Calculated properties

Within r²SCAN+rVV10, hexagonal K<sub>3</sub>Ba<sub>3</sub>AsP<sub>2</sub> [P-62m] (remark: without LO-TO splitting) is found to have a highest optical phonon frequency at Γ of 209 1/cm.